Calculated properties

V₅W₂Mo₄ (space group C2/m, monoclinic) by DFT-r2SCAN -> single-crystal elastic constant C11 402 GPa, single-crystal elastic constant C12 160 GPa, single-crystal elastic constant C13 169 GPa, single-crystal elastic constant C22 414 GPa, single-crystal elastic constant C23 165 GPa, single-crystal elastic constant C33 398 GPa
CaTa₂O₃(PO₄)₂ (space group C2/c, monoclinic) by DFT-r2SCAN -> single-crystal elastic constant C44 44.3 GPa, single-crystal elastic constant C55 57.6 GPa, single-crystal elastic constant C66 53.0 GPa, single-crystal elastic constant C15 -10.1 GPa, single-crystal elastic constant C25 -14.8 GPa, single-crystal elastic constant C35 -6.2 GPa
Bi₂₅FeO₃₉ (space group P1, triclinic) by r2SCAN+U -> single-crystal elastic constant C44 31.4 GPa, single-crystal elastic constant C55 38.8 GPa, single-crystal elastic constant C66 38.6 GPa, single-crystal elastic constant C14 2.4 GPa, single-crystal elastic constant C15 1.7 GPa, single-crystal elastic constant C16 0.3 GPa
Sr₃La₂YTe₆ (space group C2/m, monoclinic) by r2SCAN+rVV10 -> single-crystal elastic constant C46 -9.3 GPa